Computed values

Mn₃VHf₂ (P6₃/mmc) by r2SCAN → calculated density 10.17 g/cc, energy above the lowest-energy combination of other phases 6 meV/atom, E_coh 4.70 eV atom⁻¹, DOS at E_F 0.65 per eV per atom
NbAgCs₂S₄ (Fddd) by r2SCAN → calculated density 3.72 g/cc, energy above the lowest-energy combination of other phases -47 meV/atom, E_coh 4.06 eV atom⁻¹
Sr2Cu2CdO2Se2 (I4/mmm) by r2SCAN → calculated density 6.137 g/cc, average nearest-neighbor distance ⟨d_NN⟩ 2.432 angstrom, lattice parameter a 4.272 angstrom, unit-cell edge length c 17.93 angstrom, avg. NN distance at the Cd site (4 neighbors) 2.136 angstrom
CdPb₂H₆ (I4/mmm) by r2SCAN → calculated density 7.721 g/cc, average nearest-neighbor distance ⟨d_NN⟩ 2.108 angstrom, lattice parameter a 4.291 angstrom, unit-cell edge length c 12.45 angstrom, avg. NN distance at the Pb site (4 neighbors) 2.293 angstrom
Rh₃Ni₂MgY₃ (I4mm) by r2SCAN → calculated density 7.32 g/cc, energy above the lowest-energy combination of other phases 185 meV/atom, E_coh 4.89 eV atom⁻¹, DOS at E_F 0.54 per eV per atom
Y2Zn3In (Fmmm) by r2SCAN → calculated density 6.33 g/cc
Ta₂ZnO₅ (P1) by r2SCAN → calculated density 7.61 g/cc, energy above the lowest-energy combination of other phases 39 meV/atom, E_coh 6.61 eV atom⁻¹, DOS at E_F 0.05 per eV per atom
amorphous silicon calcium oxide (Ca/(Si+Ca) = 0.28) by r²SCAN+rVV10 (remark: a learned potential made the glass) → mass density (ρ) 2.59 g/cc
AlMnRuZr (F4̄3m), +0.8% axial strain in the [001] direction by PBEsol → calculated density 7.696 g/cc, average nearest-neighbor distance ⟨d_NN⟩ 2.679 angstrom, shortest Al–neighbor distance in the first coordination shell 2.679 angstrom, maximum first-shell bond length around aluminum 2.679 angstrom, mean strain normal to the load axis -0.271 %
WMo₂B₂ (P4/mbm) by r2SCAN → calculated density 11.56 g/cc, average nearest-neighbor distance ⟨d_NN⟩ 2.206 angstrom, lattice parameter a 6.023 angstrom, unit-cell edge length c 3.146 angstrom, avg. NN distance at the Mo site (6 neighbors) 2.375 angstrom
Ag₂BaSiS₄ (I222) by r²SCAN+rVV10 → calculated density 4.67 g/cc, energy above the lowest-energy combination of other phases -25 meV/atom, E_coh 4.28 eV atom⁻¹
Bi₂MgCaRb₂ (P4̄m2) by r2SCAN → calculated density 4.602 g/cc, average nearest-neighbor distance ⟨d_NN⟩ 3.381 angstrom, lattice parameter a 5.195 angstrom, unit-cell edge length c 8.735 angstrom, avg. NN distance at the Bi site (4 neighbors) 3.130 angstrom
BiGeTe₃ (R3̄) by r²SCAN+rVV10 → calculated density 6.51 g/cc, energy above the lowest-energy combination of other phases -28 meV/atom, E_coh 3.02 eV atom⁻¹
RhCr₇Mn₁₆O₃₂ (P1̄) by HSE06 → calculated density 5.05 g/cc, energy above the lowest-energy combination of other phases 10 meV/atom
AlNbSc₂C (P4/mmm) by r2SCAN → calculated density 4.309 g/cc, average nearest-neighbor distance ⟨d_NN⟩ 2.375 angstrom, lattice parameter a 4.442 angstrom, unit-cell edge length c 4.332 angstrom, avg. NN distance at the Nb site (2 neighbors) 2.166 angstrom
PtPdLa₂Ge₄ (Amm2), superlattice with a 1 + 1 repeat by r2SCAN → calculated density 8.536 g/cc, average nearest-neighbor distance ⟨d_NN⟩ 2.692 angstrom, lattice parameter a 4.418 angstrom, lattice constant b 4.412 angstrom, unit-cell edge length c 17.36 angstrom, mean interatomic distance between platinum and its 5 nearest neighbouring atoms 2.521 angstrom
Be15InSi16As32 (I-4) by r²SCANh → calculated density 4.21 g/cc, energy above the lowest-energy combination of other phases 27 meV/atom
CrSb₂F (I4/mmm) by r2SCAN → calculated density 7.15 g/cc
amorphous Ta73Zn18W9 oxide by r²SCAN+rVV10 (remark: a learned potential made the glass) → mass density (ρ) 7.031 g/cc, Young's modulus 80.605 GPa, average cation coordination 5.331, average nearest-neighbor bond length 1.954 angstrom, formation energy E_f -2.773 eV atom⁻¹
manganese(III) fluoride (Pm3̄m) by r²SCAN+U → calculated density 3.29 g/cc, energy above the lowest-energy combination of other phases 23 meV/atom, DOS at E_F 0.13 per eV per atom; vs measured: MnF3 (triclinic, distorted rhombohedral, P-1): density 3.66 g/cm³ (powder, X-ray diffraction)
Sn₃Ni₂ (P3̄m1) by r2SCAN → calculated density 8.295 g/cc, average nearest-neighbor distance ⟨d_NN⟩ 2.633 angstrom, lattice parameter a 4.248 angstrom, unit-cell edge length c 6.066 angstrom, mean interatomic distance between tin and its 6 nearest neighbouring atoms 2.775 angstrom
a-LaAlHfON (16.9 at.% La, 15.2 at.% Al, 11.3 at.% Hf, 28.3 at.% O and 28.3 at.% N) by r²SCAN+rVV10 (remark: a learned potential made the glass) → mass density (ρ) 6.358 g/cc, Young's modulus 109.395 GPa, average cation coordination 5.258, average nearest-neighbor bond length 2.234 angstrom, formation energy E_f -2.500 eV atom⁻¹
CoRhTiSe4 (Cm) by r2SCAN (remark: elastically unstable) → calculated density 6.67 g/cc
Hg₁₄Ag₈GdLiB₈Se₃₂ (P4̄) by r²SCAN+rVV10 → calculated density 7.09 g/cc, energy above the lowest-energy combination of other phases 69 meV/atom, E_coh 3.04 eV atom⁻¹